| Crystal | Symmetry | Method | Result |
|---|---|---|---|
| TiCoSi | Pnma | PET-OMAD-S (machine-learned potential) | minimum optical phonon frequency ω_min at the Γ point (imaginary modes negative) 126.7 1/cm; average linear thermal expansion coefficient at 300 K 7.924 10⁻⁶/K; Grüneisen constant γ at 300 K 1.493; isobaric heat capacity at 300 K 65.16 J/(mol K); entropy at 298.15 K 67.65 J/(mol K) |
| PtAg4 | C2/m | r²SCAN | hull distance 15 meV/atom; crystal binding energy relative to isolated atoms 3.45 eV atom⁻¹; electronic density of states at the Fermi level N(EF) 0.31 per eV per atom; band value of the electronic specific heat coefficient 3.65 mJ/(mol K²); volumetric mass density 12.41 g cm⁻³; spin-orbit-corrected formation energy per atom -0.010 eV atom⁻¹ |